Calculated properties

crystal; symmetry; theory; result
Zr-Mn-Zn compound Zr2MnZn; P4/mmm, #123; AM05; unit cell volume (Z = 1) 67.04 Å³
Ti2FeIr2NiAl2; P-4m2, #115; r2SCAN; volume of the unit cell (Z = 1) 106.5 Å³
metacinnabar (mercuric sulfide); -; PBE; "unit cell volume 217.0 Å³; number of formula units Z 4"
ordered MgGe0.5Sn0.5; I4/mmm, #139; optB86b-vdW; unit-cell volume (8 atoms) 171.7 Å³
GaMoSbSe5; P2_1/c, #14; r²SCAN+rVV10; "unit cell volume 1605 Å³; number of formula units Z 8"
Nb-Ni-Ir-Pt compound NbNiIrPt; Pmmm, #47; PET-OMat-S (machine-learned potential); "cell volume 58.55 Å³; number of formula units Z 1"
VGeSi; I4mm; PET-OMAD-S (machine-learned potential); "unit-cell volume 80.11 Å³; number of atoms in the cell 6; volume per atom 13.35 Å³"
Mg3SnSe4; I-42m; rMS-RPBEl; conventional cell volume (Z = 2) 479.2 Å³
Y-Au-Al compound Y5Au4Al; P4/mmm, #123; r²SCAN+SOC; "unit cell volume 230.5 Å³; number of atoms in the cell 10"
strontium gallium oxide Sr2Ga2O5; P2_1/c, #14; r2SCAN; "volume of the conventional unit cell (36 atoms) 548.3 Å³; volume per atom 15.23 Å³"
Mo4Co4SiGe3; P-43m, #215; PBEsol; "unit-cell volume 171.1 Å³; number of formula units Z 1"
lanthanum scandium silver fluoride LaScAg2F8; I4/mmm, #139; MS1; "volume of the conventional unit cell 350.8 Å³; number of atoms in the cell 24"
SrAl2S2Se2; Cccm, #66; HSE06; unit cell volume (28 atoms) 713.1 Å³
InGa3P3Sb; P1; revTPSS; unit cell volume (8 atoms) 188.6 Å³
dysprosium ruthenium silicide DyRu2Si2; I4/mmm, #139; r2SCAN; "cell volume 164.7 Å³; number of atoms in the cell 10"
B2SbAs; R3m, #160; r2SCAN; "conventional cell volume (hexagonal axes) 382.8 Å³; number of formula units Z 6"
AcBiSb2O8; C2, #5; r2SCAN; "conventional cell volume 341.8 Å³; number of formula units Z 2"
CaCu4MgO8; I-4; PBEsol; "conventional cell volume 285.3 Å³; number of atoms in the cell 28"
TiRu4Ge3; Pmmm; PBEsol; "unit cell volume 108.6 Å³; number of formula units Z 1"
Zr2NbGa; P4/mmm; r2SCAN; "conventional cell volume 77.72 Å³; number of formula units Z 1"
Al2TeSeAt2; P-1, #2; LDA; "unit cell volume 408.6 Å³; number of formula units Z 2; volume per atom 34.05 Å³"
chromium iron telluride CrFeTe2; P-3m1, #164; SevenNet-0 (machine-learned potential); "unit cell volume 80.94 Å³; number of atoms in the cell 4"
Y-Cu-Ag-Sn compound Y2CuAgSn; Amm2, #38; HSE06; "unit cell volume 227.3 Å³; number of atoms in the cell 10"
2H-molybdenum(IV) telluride; P6_3/mmc, #194; r²SCAN+rVV10; "volume of the conventional unit cell 154.7 Å³; number of formula units Z 2"
Pt-Ag-Au compound PtAg4Au; C2/m, #12; r2SCAN; "volume of the unit cell 202.6 Å³; number of atoms in the cell 12"
RuNi2Ge4; R-3m; BEEF-vdW; unit cell volume (hexagonal axes, Z = 3) 329.3 Å³
indium gallium uranium chloride InGaUCl6; P-31c, #163; r²SCAN+U; "cell volume V 610.4 Å³; number of formula units Z 2; volume per atom 33.91 Å³"
Ca2V3O8; C2/m; r2SCAN; "unit-cell volume 311.7 Å³; number of atoms in the cell 26"
rubidium ytterbium iodide RbYbI3; Pnma, #62; r²SCAN+rVV10; unit-cell volume (20 atoms) 805.4 Å³
La2SeO5; Aem2, #39; rVV10; unit cell volume (Z = 8) 1087 Å³
Ga2B5As2Sb5; R3m, #160; PBEsol; "unit cell volume (hexagonal axes) 803.6 Å³; number of formula units Z 3"
Al2InGa3Sb6; Cm; PBEsol; "conventional cell volume 712.9 Å³; number of atoms in the cell 24"